First-principles data

monoclinic Ca2Pt2Si (C2/c, #15)
functional: r2SCAN meta-GGA
bulk modulus K: 89 GPa

orthorhombic AuCa (Cmcm, #63)
functional: PET-MAD-S 1.6 (machine-learned potential)
average volume per atom: 28.1 Å3/atom

rhombohedral Y8ZrN6 (R-3, #148)
functional: r2SCAN, with independent particles
film extinction coefficient at 365 nm: 0.84
film RI at 365 nm: 1.87

rhombohedral LaAu4InAl2 (R-3m, #166)
functional: r2SCAN meta-GGA
interband ε2 at 3 eV: 12
interband ε2 at 5 eV: 5.2

monoclinic CsCr(AsO4)2 (C2/m, #12)
functional: r2SCAN+U
DOS effective mass md* of the conduction band: 3.7 m_e
conduction-band effective DOS at 300 K: 1.8e+20 per cm³
gap to the next-higher conduction band in the same spin channel: 0.13 eV
energy of the opposite-spin conduction band minimum above the CBM: 1.46 eV
valence-band hole effective mass: 3.9 m_e
hole DOS effective mass: 4.8 m_e

orthorhombic zinc selenite (ZnSeO3) (Pnma, #62), C atom occupying an O lattice site (C_{O}), on the 8d position, fractional coordinates 0.19, 0.08, 0.37
functional: r2SCAN with HSE06 band edges
remark: further charges may be stable
emission FWHM at 300 K for hole capture in charge state -2: 0.64 eV

B-type Sc2O3 (C2/m), self-trapped hole
functional: r2SCAN meta-GGA
trapping energy: 0.45 eV
energy level above the valence band maximum: 1.73 eV
lattice distortion energy: 1.28 eV

monoclinic YScSi2O7 (C2, #5)
functional: r2SCAN meta-GGA
remark: signs depend on the cell's orientation
lattice-mediated part of the Pockels coefficient r32: 0.80 pm/V
lattice-mediated part of the Pockels coefficient r41: -0.70 pm/V
lattice-mediated part of the Pockels coefficient r43: 0.62 pm/V
lattice-mediated part of the Pockels coefficient r52: -0.41 pm/V
lattice-mediated part of the Pockels coefficient r63: -0.34 pm/V
lattice-mediated part of the Pockels coefficient r61: -0.50 pm/V

monoclinic KCuGeS3 (C2/c, #15)
functional: r2SCAN meta-GGA
bulk modulus K: 36 GPa

α-quartz silicon dioxide, Hf–K complex (Hf_{Si}–K_{i})
functional: HSE06 hybrid DFT
remark: the host may rearrange around Hf_Si–K_i(-1)
trap level Et − Ev (-/+): 6.35 eV
trap depth Ec − Et (-/+): 1.43 eV

rhombohedral LaY4Se5 (R-3m, #166), neutral H interstitial (H_{i}), supercell size: 30 atoms, reference: pure elements
functional: HSE06 hybrid DFT
remark: doubtful: it includes the strain energy of another functional's geometry
energy of formation: -0.16 eV

Ba2Si5N8 (Pmn21), O on N's site, site 2a at 0 0.8 0.84, in the growth that favours it most
functional: r2SCAN with HSE06 band edges
formation energy in the +1 charge state with the Fermi level at the valence band maximum: -1.76 eV
formation energy in the 0 charge state with the Fermi level at the valence band maximum: 2.18 eV

cubic BaFeO3 (Pm-3m, #221), Se atom occupying an O lattice site (Se_{O}), 8.33% Se substitution
functional: r2SCAN meta-GGA
average bond length at the dopant site (2 nearest neighbors): 2.346 Å
relative change in mean atomic volume: 15.04 %

hexagonal PdAg6Au (P-6m2, #187)
functional: r2SCAN meta-GGA
electronic density of states at the Fermi level N(EF): 0.24 per eV per atom

ScPd8Al2 (Immm)
functional: r2SCAN meta-GGA
E_f: -0.73 eV atom⁻¹

cubic Ba3MgO (Pm-3m, #221)
functional: r2SCAN meta-GGA
N(E) within ~0.4 eV of EF: 0.858 states/eV per atom

LaRuAs2 (I4/mmm)
functional: r2SCAN meta-GGA
L*: 77
colour parameter a*: -2
b* (CIELAB color): 5
CIELAB chroma C*: 6

monoclinic K2Cr2AsSe6 (C2/m, #12)
functional: r2SCAN+rVV10
absolute difference between majority- and minority-spin VBM energies: 0.25 eV
opposite-spin conduction band edge above the CBM: 1.75 eV

orthorhombic La4O4TeSe (Cmmm, #65)
functional: Meep, on r2SCAN+rVV10 with the gap of HSE06
wire-grid polarizer extinction ratio at 193 nm: 41.1 dB
transmittance of the wire-grid polariser at a wavelength of 193 nm: 26 %

AuSn(10-10) (P63/mmc)/TaN(10-10) (P-6m2) junction
functional: r2SCAN+rVV10
work of separation per unit area: 1.01 J/m²
shortest nearest-neighbor distance across the interface: 2.23 Å
contact potential difference Φ(AuSn) − Φ(TaN): -1.06 eV

orthorhombic HoAu (Cmcm, #63)
functional: r2SCAN meta-GGA
Fermi-level DOS projected onto Ho 5d orbitals (per eV per Ho atom): 0.89
Fermi-level DOS projected onto Au 5d orbitals (per eV per Au atom): 0.041

monoclinic CaFeF5 (P21/c, #14), (10-4)-oriented surface, terminated by half a layer of F over half a layer of CaFeF, half a layer of F and 2 F, from the bulk band edges
functional: r2SCAN+U
E_vac − E_CBM: 4.36 eV

cubic Ga7AlP8 (F-43m, #216)
functional: r2SCAN meta-GGA
mean Ga on-site force constant: 171 N/m
mean Al on-site force constant: 188 N/m
mean P on-site force constant: 204 N/m

hexagonal Ni2AsSe2 (P63/mmc, #194), two-dimensional crystal, layer count 4
functional: SCAN+rVV10
N(E) within ~0.2 eV of EF: 0.469 states/eV per atom

orthorhombic NaLi2IBr2 (Cmc21, #36)
functional: r2SCAN + spin-orbit coupling
valence-band spin-splitting energy: 0.00 meV
SOC-induced conduction-band spin splitting: 0.00 meV

monoclinic CsIn2TiI6 (Cm, #8)
functional: r2SCAN+U+rVV10
E_hull: 27 meV atom⁻¹
ρ: 4.89 g/cm^3
formation enthalpy with spin-orbit coupling: -0.923 eV atom⁻¹

rhombohedral NdOF (R-3m)
functional: HSE06 hybrid DFT
remark: 4f levels left out
calculated band gap: 6.03 eV

tetragonal Cs2HgSnTe4 (I-42m, #121)
functional: DFT (PBEsol)
bulk modulus K: 16 GPa

SrCaSb4 (P-1), +1% biaxial strain in the (001) plane, other dimensions held
functional: r2SCAN+rVV10
N(E) within ~0.4 eV of EF: 0.255 states/eV per atom
strain-induced change in total energy: 1.916 meV atom⁻¹
mean in-plane stress σ∥ (positive = tensile): 0.976 GPa

monoclinic SrFe2(SO3)4 (P2/m, #10), calculated at 300 K
functional: r2SCAN+U
κph: 3.3 W m-1 K-1
isotopically pure κph: 3.3 W m-1 K-1
lattice thermal conductivity at a crystallite size of 100 nm: 2.5 W m-1 K-1
thermal diffusivity of the lattice: 1.5 mm²/s
CV: 2.14 MJ/(m³ K)
Cv-weighted anharmonic phonon linewidth as % of frequency: 2.7

orthorhombic Cs2Al2Si3O10 (Fdd2, #43)
functional: r2SCAN meta-GGA
ν of the strongest IR band: 962 cm⁻¹
integrated IR intensity (strongest peak): 1262 km/mol
ΣI_IR: 10407 km/mol
max. polar LO freq.: 1128 cm⁻¹

orthorhombic Fe2CoIr3 (Cmmm, #65)
functional: r2SCAN meta-GGA
Fe-projected spin moment magnitude from a calculation with spin-orbit coupling: 3.31 μB
Co-projected spin moment magnitude from a calculation with spin-orbit coupling: 2.20 μB